Simulation summary

hexagonal nickel arsenide (10-10)/trigonal tellurium(10-10) by r²SCAN+rVV10 (remark: this method failed a lab check: work of separation) -> work of separation 0.674 J m-2
cubic SrTl(110)/cubic SrHg(110) by r²SCAN+rVV10 -> work of separation 1.39 J m-2, shortest interfacial contact distance 3.44 Å, contact potential difference 0.232 eV
rhombohedral yttrium iodide (0001)/trigonal hafnium diselenide (0001) by r²SCAN+rVV10 -> work of separation 0.196 J m-2, shortest interfacial contact distance 3.68 Å, interface dipole potential -0.0778 eV
tantalum nitride (10-10) [P-6m2]/C49 zirconium disilicide (010) by r²SCAN+rVV10 -> work of separation 2.74 J m-2, shortest interfacial contact distance 2.16 Å
antiperovskite K<sub>3</sub>OI(100)/rhombohedral bismuth telluride (0001) by r²SCAN+rVV10 -> work of separation 0.593 J m-2, shortest interfacial contact distance 2.05 Å, interface dipole potential -1.92 eV
rock-salt sodium iodide (100)/orthorhombic barium iodide (001) by r²SCAN+rVV10 -> work of separation 0.293 J m-2, shortest interfacial contact distance 3.14 Å, interface dipole potential -0.0563 eV
tetragonal copper gallium telluride (103)/loellingite iron diarsenide (010) by r²SCAN+rVV10 -> work of separation 0.881 J m-2, shortest interfacial contact distance 2.40 Å, interface dipole potential -0.261 eV
Fm-3m Au(111) on P63/mmc Lu(0001) by r²SCAN+rVV10 -> work of separation 3.90 J m-2, shortest interfacial contact distance 2.70 Å, contact potential difference 1.65 eV
cubic ZrIr<sub>3</sub>(100)/monoclinic InGa<sub>3</sub>N<sub>4</sub>(010) [wurtzite (11-20)] by r²SCAN+rVV10 (remark: this method failed a lab check: work of separation) -> work of separation 3.95 J m-2
cubic lanthanum monoselenide (100)/cubic lead sulfide (100) by r²SCAN+rVV10 (remark: this method failed a lab check: work of separation) -> work of separation 1.06 J m-2
cubic FeNi<sub>3</sub>(100)/cubic barium telluride (100) by r²SCAN+rVV10 (remark: this method failed a lab check: work of separation) -> work of separation 1.50 J m-2
orthorhombic BaPdS<sub>2</sub>(010)/orthorhombic Ca<sub>3</sub>AsN(110) by r²SCAN+rVV10 -> work of separation 0.923 J m-2, shortest interfacial contact distance 2.71 Å, interface dipole potential 0.456 eV
trigonal selenium(10-10)/cubic boron phosphide (110) by r²SCAN+rVV10 -> work of separation 1.01 J m-2, shortest interfacial contact distance 2.08 Å, interface dipole potential 0.0926 eV
cubic tantalum carbide (100)/orthorhombic antimony trisulfide (100) by r²SCAN+rVV10 (remark: this method failed a lab check: work of separation) -> work of separation 0.832 J m-2
hexagonal zirconium(0001)/cubic boron phosphide (111)B by r²SCAN+rVV10 (remark: this method failed a lab check: work of separation) -> work of separation 3.83 J m-2
tetragonal Ta<sub>3</sub>B<sub>2</sub>(110)/perovskite yttrium scandate (100) by r²SCAN+rVV10 (remark: this method failed a lab check: work of separation) -> work of separation 2.23 J m-2
tetragonal zirconium silicon selenide (001)/rhombohedral bismuth selenide (0001) by r²SCAN+rVV10 (remark: this method failed a lab check: work of separation) -> work of separation 0.31 J m-2
1:2 ordered perovskite barium magnesium niobate (10-12)/orthorhombic strontium bismuth tantalate (110) by r²SCAN+rVV10 -> work of separation 1.93 J m-2, shortest interfacial contact distance 1.95 Å, interface dipole potential 0.01 eV
Au(001) on N-ended Ta2N(−12−11) (ε-Fe2N structure) by r²SCAN+rVV10 -> work of separation 2.70 J m-2, work of adhesion (lesser of the work of separation and twice the metal surface energy) 2.70 J m-2, θ<sub>c</sub> 21 degrees, interfacial distance 1.53 Å
Immm Li2PdO2(001) on P42/mnm SnO2(101), fit 2 by r²SCAN+rVV10 -> work of separation 1.33 J m-2, shortest interfacial contact distance 1.82 Å, interface dipole potential -2.36 eV
tetragonal BaNb<sub>4</sub>O<sub>6</sub>(001)/cubic AuZn(100) by r²SCAN+rVV10 -> work of separation 1.21 J m-2, shortest interfacial contact distance 2.12 Å, contact potential difference -1.17 eV
trigonal silicon nitride (10-10)/monoclinic strontium pyroborate (001) by r²SCAN+rVV10 -> work of separation 2.38 J m-2, shortest interfacial contact distance 1.64 Å, interface dipole potential 0.812 eV
Fd-3m Ca2Ta2O7(110) on Fm-3m BaF2(110) by r²SCAN+rVV10 -> work of separation 0.593 J m-2, shortest interfacial contact distance 2.07 Å, interface dipole potential 1.33 eV
P63/mmc MgMoN2(10-12) on I4mm BaSrTi2O6(110) [perovskite (100)] by r²SCAN+rVV10 -> work of separation 2.11 J m-2, shortest interfacial contact distance 2.02 Å, interface dipole potential 0.657 eV
hexagonal tungsten carbide (10-10)/4H silicon carbide (10-10) by r²SCAN+rVV10 (remark: this method failed a lab check: work of separation) -> work of separation 3.41 J m-2
indium monoselenide (0001) [P-6m2]/rhombohedral RbTmS<sub>2</sub>(0001) by r²SCAN+rVV10 -> work of separation 0.24 J m-2, shortest interfacial contact distance 3.72 Å, interface dipole potential 2.43 eV
AgMg(110) in contact with polar orthorhombic hafnia-type hafnium oxide (210) by r²SCAN+rVV10 (remark: this method failed a lab check: a work of adhesion's change between two substrates) -> work of separation 1.43 J m-2, work of adhesion (lesser of the work of separation and twice the metal surface energy) 1.43 J m-2, θ<sub>c</sub> 72 degrees
marcasite-type copper diselenide (001)/orthorhombic silver thiophosphate (110) by r²SCAN+rVV10 (remark: this method failed a lab check: work of separation) -> work of separation 0.59 J m-2
zinc-blende zinc telluride (110)/wurtzite-derived Mg<sub>2</sub>PN<sub>3</sub>(100) by r²SCAN+rVV10 -> work of separation 0.424 J m-2, shortest interfacial contact distance 1.93 Å, interface dipole potential 0.951 eV
I4/mmm In(001) on P-421m BaS3(001) by r²SCAN+rVV10 (remark: this method failed a lab check: work of separation) -> work of separation 0.84 J m-2
cubic gallium nitride (111)A/hexagonal tungsten diselenide (0001) by r²SCAN+rVV10 -> work of separation 0.62 J m-2, shortest interfacial contact distance 2.80 Å, interface dipole potential 0.25 eV
silver(111) in contact with tungsten disilicide (101) by r²SCAN+rVV10 -> work of separation 2.31 J m-2, work of adhesion (lesser of the work of separation and twice the metal surface energy) 2.31 J m-2, θ<sub>c</sub> 30 degrees, interfacial distance 2.08 Å